crystal  space group  functional  result
LaNiP  I4_1md, No. 109  r²SCAN  energy above hull 11 meV/atom; cohesive energy 5.26 eV/atom; states at Fermi level 0.48 per eV per atom; unenhanced Sommerfeld coefficient 3.36 mJ/(mol K²); density 6.63 g/cm³
La2Ni2SbAs  P-6m2, No. 187  r²SCAN  energy above hull 71 meV/atom; cohesive energy 4.82 eV/atom; states at Fermi level 0.38 per eV per atom; unenhanced Sommerfeld coefficient 5.40 mJ/(mol K²); density 7.36 g/cm³; formation energy with spin-orbit coupling -1.054 eV/atom
Tm8CoIn3  P6_3mc, No. 186  r²SCAN  energy above hull 0.0 meV/atom; states at Fermi level 0.11 per eV per atom; unenhanced Sommerfeld coefficient 3.2 mJ/(mol K²); density 9.47 g/cm³; net moment without 4f moments 0.00 μB per formula unit
L12 Mn3Rh  Pm-3m, No. 221  r²SCAN  energy above hull 0.0 meV/atom; cohesive energy 4.11 eV/atom; states at Fermi level 0.36 per eV per atom; unenhanced Sommerfeld coefficient 3.40 mJ/(mol K²); density 7.91 g/cm³
Yb3TaO6  C2/m, No. 12  r²SCAN  energy above hull 78 meV/atom; cohesive energy 6.49 eV/atom; states at Fermi level 1.23 per eV per atom; unenhanced Sommerfeld coefficient 28.9 mJ/(mol K²); density 9.98 g/cm³; formation energy with spin-orbit coupling -3.389 eV/atom
Ta6Si5  Ibam, No. 72  r²SCAN  energy above hull 91 meV/atom; cohesive energy 6.98 eV/atom; states at Fermi level 0.44 per eV per atom; unenhanced Sommerfeld coefficient 11.6 mJ/(mol K²); density 11.97 g/cm³; formation energy with spin-orbit coupling -0.525 eV/atom
Mg2ZrPt3  P-3m1  r²SCAN  energy above hull 36 meV/atom; cohesive energy 5.33 eV/atom; states at Fermi level 0.47 per eV per atom; unenhanced Sommerfeld coefficient 6.60 mJ/(mol K²); density 11.92 g/cm³; formation energy with spin-orbit coupling -0.940 eV/atom
Nb6Pd5Au  Immm, No. 71  r²SCAN  energy above hull 37 meV/atom; cohesive energy 5.50 eV/atom; states at Fermi level 0.63 per eV per atom; unenhanced Sommerfeld coefficient 17.9 mJ/(mol K²); density 10.94 g/cm³; formation energy with spin-orbit coupling -0.295 eV/atom